Q: What does r2SCAN with HSE06 band edges give for a cobalt atom occupying a magnesium lattice site in TaMgLaSrO6 (Pc, No. 7) (remark: further charges may be stable)?
A: The 0–0 transition energy for electron capture starting from charge state +2 is 4.36 eV, the Franck–Condon relaxation energy on electron trapping by the +2 charge state is 0.69 eV, the average phonon energy for electron capture in charge state +2 is 70 meV, the lower-bound Huang-Rhys factor for capture of an electron by the defect with charge +2 is 9.8 and the photoluminescence peak energy for radiative recombination of a conduction-band electron with the defect in charge state +2 is 3.67 eV.

Task: estimate the r2SCAN with HSE06 band edges result for gallium on the strontium site in strontium gallium tantalate (I4/m, No. 87).
Answer: 0–0 transition energy for electron capture starting from charge state 0 2.96 eV, Franck–Condon relaxation energy on electron trapping by the 0 charge state 1.83 eV, average phonon energy for electron capture in charge state 0 45 meV, lower-bound Huang-Rhys factor for capture of an electron by the defect with charge 0 40.6, configuration-coordinate crossing-point barrier for electron capture by the 0 charge state 0.17 eV and photoluminescence peak energy for radiative recombination of a conduction-band electron with the defect in charge state 0 1.12 eV